DFT results

[r2SCAN meta-GGA] SrCu2Au3 (space group P6/mmm, no. 191): energy above the convex hull = 46 meV/atom, crystal binding energy relative to isolated atoms = 3.69 eV per atom, electronic density of states at the Fermi level N(EF) = 0.45 per eV per atom, Sommerfeld parameter γ from the bare DOS at EF = 6.42 mJ/(mol K²), crystal density = 11.67 g/cm^3, formation energy with SOC = -0.398 eV per atom
[r2SCAN meta-GGA] FePd12Pt3 (space group P4/mmm, no. 123): energy above the convex hull = 21 meV/atom, crystal binding energy relative to isolated atoms = 4.49 eV per atom, electronic density of states at the Fermi level N(EF) = 1.22 per eV per atom, Sommerfeld parameter γ from the bare DOS at EF = 46.1 mJ/(mol K²), crystal density = 13.4 g/cm^3, formation energy with SOC = -0.066 eV per atom
[r2SCAN meta-GGA] SrMgAgZn (space group R3m, no. 160): energy above the convex hull = 41 meV/atom, crystal binding energy relative to isolated atoms = 2.16 eV per atom, electronic density of states at the Fermi level N(EF) = 0.52 per eV per atom, Sommerfeld parameter γ from the bare DOS at EF = 4.88 mJ/(mol K²), crystal density = 4.56 g/cm^3
[r2SCAN meta-GGA] SrGaGe (space group P63/mmc, no. 194): energy above the convex hull = 0.0 meV/atom, crystal binding energy relative to isolated atoms = 3.47 eV per atom, electronic density of states at the Fermi level N(EF) = 0.33 per eV per atom, Sommerfeld parameter γ from the bare DOS at EF = 2.34 mJ/(mol K²), crystal density = 5.11 g/cm^3
[r2SCAN meta-GGA] Sr3RhIn3Sn2 (space group P-62m, no. 189): energy above the convex hull = 69 meV/atom, crystal binding energy relative to isolated atoms = 3.33 eV per atom, electronic density of states at the Fermi level N(EF) = 0.70 per eV per atom, Sommerfeld parameter γ from the bare DOS at EF = 14.85 mJ/(mol K²), crystal density = 6.33 g/cm^3, formation energy with SOC = -0.610 eV per atom
[r²SCAN+rVV10] ZrTaS4 (space group P2/m, no. 10): energy above the convex hull = 42 meV/atom, crystal binding energy relative to isolated atoms = 5.90 eV per atom, electronic density of states at the Fermi level N(EF) = 0.36 per eV per atom, Sommerfeld parameter γ from the bare DOS at EF = 5.04 mJ/(mol K²), crystal density = 5.29 g/cm^3, formation energy with SOC = -1.458 eV per atom
[r2SCAN meta-GGA] Pt3Ag2Au (space group P-3m1): energy above the convex hull = 16 meV/atom, crystal binding energy relative to isolated atoms = 4.41 eV per atom, electronic density of states at the Fermi level N(EF) = 0.40 per eV per atom, Sommerfeld parameter γ from the bare DOS at EF = 5.70 mJ/(mol K²), crystal density = 17.14 g/cm^3, formation energy with SOC = -0.036 eV per atom
[r2SCAN meta-GGA] WMnPt4 (space group P4/mmm, no. 123): energy above the convex hull = 43 meV/atom, crystal binding energy relative to isolated atoms = 6.08 eV per atom, electronic density of states at the Fermi level N(EF) = 0.50 per eV per atom, Sommerfeld parameter γ from the bare DOS at EF = 7.14 mJ/(mol K²), crystal density = 18.71 g/cm^3, formation energy with SOC = -0.405 eV per atom
[r2SCAN meta-GGA] ErMoC2 (space group Pnma): energy above the convex hull = 21 meV/atom, electronic density of states at the Fermi level N(EF) = 0.35 per eV per atom, Sommerfeld parameter γ from the bare DOS at EF = 3.28 mJ/(mol K²), crystal density = 9.39 g/cm^3
[r2SCAN meta-GGA] Ti2Zn2Sn (space group Cmmm): energy above the convex hull = 79 meV/atom, crystal binding energy relative to isolated atoms = 3.37 eV per atom, electronic density of states at the Fermi level N(EF) = 0.40 per eV per atom, Sommerfeld parameter γ from the bare DOS at EF = 4.75 mJ/(mol K²), crystal density = 6.93 g/cm^3, formation energy with SOC = -0.257 eV per atom
[r2SCAN meta-GGA] Rh2TiSi (space group I4/mmm, no. 139): energy above the convex hull = 18 meV/atom, crystal binding energy relative to isolated atoms = 6.01 eV per atom, electronic density of states at the Fermi level N(EF) = 0.29 per eV per atom, Sommerfeld parameter γ from the bare DOS at EF = 2.76 mJ/(mol K²), crystal density = 8.61 g/cm^3
[r2SCAN meta-GGA] HfTa4W (space group C2/m, no. 12): energy above the convex hull = 91 meV/atom, crystal binding energy relative to isolated atoms = 7.65 eV per atom, electronic density of states at the Fermi level N(EF) = 1.17 per eV per atom, Sommerfeld parameter γ from the bare DOS at EF = 16.62 mJ/(mol K²), crystal density = 16.47 g/cm^3, formation energy with SOC = 0.044 eV per atom
[r2SCAN meta-GGA] TiTaNbIr (space group F-43m, no. 216): energy above the convex hull = 50 meV/atom, crystal binding energy relative to isolated atoms = 7.07 eV per atom, electronic density of states at the Fermi level N(EF) = 0.74 per eV per atom, Sommerfeld parameter γ from the bare DOS at EF = 6.92 mJ/(mol K²), crystal density = 13.22 g/cm^3, formation energy with SOC = -0.536 eV per atom
[r2SCAN meta-GGA] PdPt15Zn4 (space group P4/mmm, no. 123): energy above the convex hull = 0.0 meV/atom, crystal binding energy relative to isolated atoms = 5.07 eV per atom, electronic density of states at the Fermi level N(EF) = 0.80 per eV per atom, Sommerfeld parameter γ from the bare DOS at EF = 37.6 mJ/(mol K²), crystal density = 18.43 g/cm^3, formation energy with SOC = -0.287 eV per atom
[r²SCAN+rVV10] NbV2S6 (space group C2/m): energy above the convex hull = 56 meV/atom, crystal binding energy relative to isolated atoms = 4.98 eV per atom, electronic density of states at the Fermi level N(EF) = 0.44 per eV per atom, Sommerfeld parameter γ from the bare DOS at EF = 9.27 mJ/(mol K²), crystal density = 3.76 g/cm^3
[r2SCAN meta-GGA] Mn3GaC (space group Pm-3m, no. 221): energy above the convex hull = 0.0 meV/atom, crystal binding energy relative to isolated atoms = 4.19 eV per atom, electronic density of states at the Fermi level N(EF) = 0.46 per eV per atom, Sommerfeld parameter γ from the bare DOS at EF = 5.45 mJ/(mol K²), crystal density = 6.50 g/cm^3
[r2SCAN meta-GGA] BaIrAs2 (space group Cmcm): energy above the convex hull = 46 meV/atom, crystal binding energy relative to isolated atoms = 4.57 eV per atom, electronic density of states at the Fermi level N(EF) = 0.35 per eV per atom, Sommerfeld parameter γ from the bare DOS at EF = 3.28 mJ/(mol K²), crystal density = 8.66 g/cm^3, formation energy with SOC = -0.834 eV per atom
[r2SCAN meta-GGA] La2Pd3AuGa4 (space group P-4m2, no. 115): energy above the convex hull = 10 meV/atom, crystal binding energy relative to isolated atoms = 4.33 eV per atom, electronic density of states at the Fermi level N(EF) = 0.63 per eV per atom, Sommerfeld parameter γ from the bare DOS at EF = 14.8 mJ/(mol K²), crystal density = 8.94 g/cm^3, formation energy with SOC = -0.842 eV per atom
[r2SCAN meta-GGA] ordered Zr2BiAs0.5P0.5 (space group P-3m1, no. 164): energy above the convex hull = 2 meV/atom, crystal binding energy relative to isolated atoms = 5.24 eV per atom, electronic density of states at the Fermi level N(EF) = 0.28 per eV per atom, Sommerfeld parameter γ from the bare DOS at EF = 2.60 mJ/(mol K²), crystal density = 8.18 g/cm^3, formation energy with SOC = -1.031 eV per atom
[r2SCAN meta-GGA] Ti3Mn2Rh (space group P4/mmm): energy above the convex hull = 11 meV/atom, crystal binding energy relative to isolated atoms = 4.74 eV per atom, electronic density of states at the Fermi level N(EF) = 0.45 per eV per atom, Sommerfeld parameter γ from the bare DOS at EF = 6.42 mJ/(mol K²), crystal density = 7.22 g/cm^3
[r²SCAN+rVV10] Sb3Se2 (space group R-3m): energy above the convex hull = 68 meV/atom, crystal binding energy relative to isolated atoms = 2.88 eV per atom, electronic density of states at the Fermi level N(EF) = 0.58 per eV per atom, Sommerfeld parameter γ from the bare DOS at EF = 6.90 mJ/(mol K²), crystal density = 6.27 g/cm^3, formation energy with SOC = -0.121 eV per atom
[r2SCAN meta-GGA] LaRh2Al3 (space group P6/mmm, no. 191): energy above the convex hull = 82 meV/atom, crystal binding energy relative to isolated atoms = 5.13 eV per atom, electronic density of states at the Fermi level N(EF) = 0.55 per eV per atom, Sommerfeld parameter γ from the bare DOS at EF = 7.68 mJ/(mol K²), crystal density = 6.53 g/cm^3
[r2SCAN meta-GGA] La4Ru2Au (space group Cc, no. 9): energy above the convex hull = 35 meV/atom, crystal binding energy relative to isolated atoms = 4.97 eV per atom, electronic density of states at the Fermi level N(EF) = 0.61 per eV per atom, Sommerfeld parameter γ from the bare DOS at EF = 10.08 mJ/(mol K²), crystal density = 8.32 g/cm^3, formation energy with SOC = -0.436 eV per atom
[r2SCAN meta-GGA] CrFe14Si (space group Cmmm, no. 65): energy above the convex hull = 38 meV/atom, crystal binding energy relative to isolated atoms = 4.62 eV per atom, electronic density of states at the Fermi level N(EF) = 0.58 per eV per atom, Sommerfeld parameter γ from the bare DOS at EF = 21.8 mJ/(mol K²), crystal density = 7.63 g/cm^3
[r2SCAN meta-GGA] Rh2FeGa (space group Fm-3m, no. 225): energy above the convex hull = 0.0 meV/atom, crystal binding energy relative to isolated atoms = 5.14 eV per atom, electronic density of states at the Fermi level N(EF) = 0.98 per eV per atom, Sommerfeld parameter γ from the bare DOS at EF = 9.24 mJ/(mol K²), crystal density = 10.25 g/cm^3
[r²SCAN+rVV10] LaC (space group C2/m, no. 12): energy above the convex hull = 7 meV/atom, crystal binding energy relative to isolated atoms = 6.25 eV per atom, electronic density of states at the Fermi level N(EF) = 0.52 per eV per atom, Sommerfeld parameter γ from the bare DOS at EF = 2.46 mJ/(mol K²), crystal density = 5.06 g/cm^3
[r2SCAN meta-GGA] ScSbSe (space group P4/nmm, no. 129): energy above the convex hull = 103 meV/atom, crystal binding energy relative to isolated atoms = 4.27 eV per atom, electronic density of states at the Fermi level N(EF) = 0.40 per eV per atom, Sommerfeld parameter γ from the bare DOS at EF = 2.85 mJ/(mol K²), crystal density = 5.58 g/cm^3, formation energy with SOC = -1.239 eV per atom
[r2SCAN meta-GGA] TaFe3 (space group Fm-3m, no. 225): energy above the convex hull = 48 meV/atom, crystal binding energy relative to isolated atoms = 5.50 eV per atom, electronic density of states at the Fermi level N(EF) = 0.58 per eV per atom, Sommerfeld parameter γ from the bare DOS at EF = 5.48 mJ/(mol K²), crystal density = 11.18 g/cm^3, formation energy with SOC = -0.022 eV per atom
[r2SCAN meta-GGA] YAuAs2 (space group Cmce): energy above the convex hull = 101 meV/atom, crystal binding energy relative to isolated atoms = 4.15 eV per atom, electronic density of states at the Fermi level N(EF) = 0.15 per eV per atom, Sommerfeld parameter γ from the bare DOS at EF = 1.40 mJ/(mol K²), crystal density = 8.80 g/cm^3, formation energy with SOC = -0.828 eV per atom
[r2SCAN meta-GGA] La4Y3 (space group I4/mmm, no. 139): energy above the convex hull = 15 meV/atom, crystal binding energy relative to isolated atoms = 4.00 eV per atom, electronic density of states at the Fermi level N(EF) = 1.04 per eV per atom, Sommerfeld parameter γ from the bare DOS at EF = 17.22 mJ/(mol K²), crystal density = 5.38 g/cm^3
[r²SCAN+rVV10] La6Ga2ON (space group Fm-3m, no. 225): energy above the convex hull = 0.0 meV/atom, crystal binding energy relative to isolated atoms = 5.19 eV per atom, electronic density of states at the Fermi level N(EF) = 0.41 per eV per atom, Sommerfeld parameter γ from the bare DOS at EF = 9.8 mJ/(mol K²), crystal density = 6.60 g/cm^3
[r2SCAN meta-GGA] Mg2ZrIr (space group F-43m, no. 216): energy above the convex hull = 87 meV/atom, crystal binding energy relative to isolated atoms = 4.49 eV per atom, electronic density of states at the Fermi level N(EF) = 1.30 per eV per atom, Sommerfeld parameter γ from the bare DOS at EF = 12.24 mJ/(mol K²), crystal density = 7.75 g/cm^3, formation energy with SOC = -0.425 eV per atom